Calculated properties

Within GGA-PBEsol, Y25Sb5Se18Cl2 (C2, no. 5) (close pair) is found to have a density of states within about 0.4 eV of the Fermi level of 0.489 states/eV per atom. Within AM05, neutral interstitial N in Mo2Ir3Rh3 (P-6m2, no. 187) (24-atom cell) is found to have a density of states within about 0.4 eV of the Fermi level of 0.783 states/eV per atom. Within GGA-PBEsol, MgPt9Al2 (P4/mmm, no. 123) is found to have a density of states within about 0.4 eV of the Fermi level of 0.635 states/eV per atom. ordered Zr0.5Ti1.5B (P-1, no. 2) (+1.5% biaxial strain in the (100) plane, other dimensions held) was studied in r²SCAN, where its density of states within about 0.4 eV of the Fermi level equals 0.720 states/eV per atom, its energy relative to the unstrained cell equals 6.955 meV/atom and its mean in-plane stress, positive in tension equals 5.108 GPa. Within AM05, Y4PdAuPb2 (P-1, no. 2) (2 + 2 superlattice) is found to have a density of states within about 0.4 eV of the Fermi level of 0.691 states/eV per atom. Within rev-vdW-DF2, a neutral As vacancy (next to 6 Rh and 3 Ti) in TiRhAs (P31m) (27-atom cell) is found to have a density of states within about 0.4 eV of the Fermi level of 0.780 states/eV per atom. Within GGA-PBEsol, Ta substituting for Pt in PtCoO2 (R-3m) (1 in 7) is found to have a density of states within about 0.4 eV of the Fermi level of 0.437 states/eV per atom. Zr2NiSi (Pmma, no. 51) was studied in vdW-DF2, where its density of states within about 0.4 eV of the Fermi level equals 0.840 states/eV per atom. Within r²SCAN, ordered Sn2ZnS1.5Se1.5 (C2/m, no. 12) (on the lattice of Pb4Zn2S3Se3) is found to have a density of states within about 0.4 eV of the Fermi level of 0.082 states/eV per atom. Within HSE, SrScAs (I4/mmm, no. 139) is found to have a density of states within about 0.4 eV of the Fermi level of 0.771 states/eV per atom. Ti6Nb2CN (Fm-3m) was studied in LDA, where its density of states within about 0.4 eV of the Fermi level equals 0.830 states/eV per atom. RhPt8Pd2 (C2/m, no. 12) was studied in LDA, where its density of states within about 0.4 eV of the Fermi level equals 1.572 states/eV per atom. TiV3W8 (P-4m2, no. 115) was studied in vdW-DF-C09, where its density of states within about 0.4 eV of the Fermi level equals 1.079 states/eV per atom, its spin polarisation near the Fermi level equals 13.65 % and its largest spin moment on one atom equals 0.708 μB. Neutral interstitial Sc in Sc2TiGa9 (P4/mmm, no. 123) (24-atom cell) was studied in r2SCAN+D3(BJ), where its density of states within about 0.4 eV of the Fermi level equals 0.370 states/eV per atom. VB2 (P6_3/mmc, no. 194) was studied in r2SCAN+rVV10, where its density of states within about 0.4 eV of the Fermi level equals 0.208 states/eV per atom. Within r²SCAN, substitutional Zn on the Al site (8-fold site) in RuRh2Al3 (P4/mmm, no. 123) (1 in 12) is found to have a density of states within about 0.4 eV of the Fermi level of 0.316 states/eV per atom. NbCo2Al3 (P4/mmm, no. 123) was studied in GGA-PBEsol, where its density of states within about 0.4 eV of the Fermi level equals 0.534 states/eV per atom. In experiments on PtMn (P4/mmm), the ordered moment is 4.3 μB (tetragonal, for Mn, 290 K). PtMn (P4/mmm) was studied in LAK (remark: doubtful: it relaxed to a cell whose proportions differ from the given one's by over 8%), where its density of states within about 0.4 eV of the Fermi level equals 0.296 states/eV per atom and its largest spin moment on one atom equals 4.125 μB. PbSi4 (Imm2, no. 44) was studied in r²SCAN, where its density of states within about 0.4 eV of the Fermi level equals 0.079 states/eV per atom. Within r²SCAN, Ru substituting for Ti in Ti2C (I41/amd) (1 in 16) is found to have a density of states within about 0.4 eV of the Fermi level of 0.631 states/eV per atom. Within OFR2, HfTiZr2Ta4Ge4 (P4mm) (-1% uniaxial strain along [100]) is found to have a density of states within about 0.4 eV of the Fermi level of 0.527 states/eV per atom. Substitutional W on the Ta site in TaS2 (R-3m, no. 166) (1 in 8) was studied in HSE06+D3(BJ), where its density of states within about 0.4 eV of the Fermi level equals 0.368 states/eV per atom. CoPdO3 (R-3, no. 148) was studied in LDA, where its density of states within about 0.4 eV of the Fermi level equals 0.677 states/eV per atom. Within GGA-PBEsol, AgNi8In3 (R3m, no. 160) (at 10 GPa) is found to have a density of states within about 0.4 eV of the Fermi level of 1.004 states/eV per atom. TiNbZn4 (F-43m, no. 216) was studied in optB88-vdW, where its density of states within about 0.4 eV of the Fermi level equals 0.985 states/eV per atom. Substitutional Sn on the Ga site in Ta2GaC MAX phase (1 in 8) was studied in mBEEF, where its density of states within about 0.4 eV of the Fermi level equals 0.364 states/eV per atom. Within r2SCAN+SOC, Sc8Ge3BiTe4 (R-3m, no. 166) is found to have a density of states within about 0.4 eV of the Fermi level of 0.260 states/eV per atom. Within r²SCAN, substitutional vanadium on the Pt site in Cr3Si-type Ti3Pt (1 in 8) is found to have a density of states within about 0.4 eV of the Fermi level of 1.240 states/eV per atom. Within WC, substitutional Ti on the Zr site (next to 12 Al, 3 Y and 1 Zr) in YZr3Al8 (P3m1, no. 156) (16.7% Ti) is found to have a density of states within about 0.4 eV of the Fermi level of 0.450 states/eV per atom. Within r²SCAN, substitutional Fe on the Co site in CoGaGe (Pnma, no. 62) (1 in 8) is found to have a density of states within about 0.4 eV of the Fermi level of 0.544 states/eV per atom. Within GGA-PBEsol, Ta2Fe3Co (R-3m, no. 166) is found to have a density of states within about 0.4 eV of the Fermi level of 1.264 states/eV per atom, a spin polarisation near the Fermi level of -5.28 % and a largest spin moment on one atom of 1.153 μB. Substitutional Ni on the Sn site in IrSn2 (Fm-3m, no. 225) (1 in 16) was studied in r²SCAN, where its density of states within about 0.4 eV of the Fermi level equals 0.476 states/eV per atom.